Simulation summary

trigonal LiSb4Te7 (P-3m1, trigonal) by r2SCAN+rVV10, for the best-conducting or the mean polarisation (remark: above a zero of ε1 at 0.18 eV that is too damped to count) => lowest plasmon excitation energy (polarization-averaged or polarized along the best-conducting direction) 16.35 eV
tetragonal MgLaGeSi (I4_1/amd, tetragonal) by r2SCAN, for the best-conducting or the mean polarisation (remark: above a zero of ε1 at 1.36 eV that is too damped to count) => lowest plasmon excitation energy (polarization-averaged or polarized along the best-conducting direction) 14.36 eV
cubic Zn2Ni6C (Fm-3m, cubic) by r2SCAN, for the best-conducting or the mean polarisation (remark: above a zero of ε1 at 0.21 eV that is too damped to count) => lowest plasmon excitation energy (polarization-averaged or polarized along the best-conducting direction) 14.85 eV
WC-type tantalum monoarsenide by r2SCAN+rVV10, for the best-conducting or the mean polarisation (remark: above a zero of ε1 at 0.33 eV that is too damped to count) => lowest plasmon excitation energy (polarization-averaged or polarized along the best-conducting direction) 21.19 eV
monoclinic InIrCa4 (C2/c, monoclinic) by r2SCAN, for the best-conducting or the mean polarisation (remark: above a zero of ε1 at 0.46 eV that is too damped to count) => lowest plasmon excitation energy (polarization-averaged or polarized along the best-conducting direction) 10.54 eV
Ti7Si4N13 (R-3m) by r2SCAN, for the best-conducting or the mean polarisation => lowest plasmon excitation energy (polarization-averaged or polarized along the best-conducting direction) 1.87 eV
tetragonal Ga6Co5Mn (P4/mmm, tetragonal) by r2SCAN, for the best-conducting or the mean polarisation (remark: above a zero of ε1 at 1.58 eV that is too damped to count) => lowest plasmon excitation energy (polarization-averaged or polarized along the best-conducting direction) 18.50 eV
Sc11ZrO16 (I4/mmm) by r2SCAN, for the best-conducting or the mean polarisation => lowest plasmon excitation energy (polarization-averaged or polarized along the best-conducting direction) 2.22 eV
ThAl3C3 (P63/mmc) by r2SCAN, for the best-conducting or the mean polarisation (remark: above a zero of ε1 at 1.04 eV that is too damped to count) => lowest plasmon excitation energy (polarization-averaged or polarized along the best-conducting direction) 16.86 eV
Tb4Zn3Al (Pmmm) by r2SCAN, for the best-conducting or the mean polarisation (remark: above a zero of ε1 at 0.86 eV that is too damped to count) => lowest plasmon excitation energy (polarization-averaged or polarized along the best-conducting direction) 13.06 eV
cubic Hf3CaN4 (Pm-3m, cubic) by r2SCAN, for the best-conducting or the mean polarisation => lowest plasmon excitation energy (polarization-averaged or polarized along the best-conducting direction) 2.45 eV